DFT results

With r²SCAN with independent particles and HSE06's gap, at 589 nm, we obtain for CsLuCdSe$_{3}$ (Cmcm) a birefringence at 589 nm (if below the direct band gap) of 0.180 and a real part of the refractive index at 589 nm (provided the direct gap exceeds the photon energy) of 2.43.
With r²SCAN+U, we obtain for huntite-type GdFe$_{3}$(BO$_{3}$)$_{4}$ a formation enthalpy of -2.49 eV per atom.